First-principles data

- monoclinic ZnWO4, +1% biaxial strain in the (010) plane: HSE06 largest O–ligand distance in the first coordination shell 2.129 Å, out-of-plane strain ε⊥ for the (010) orientation -1.025 %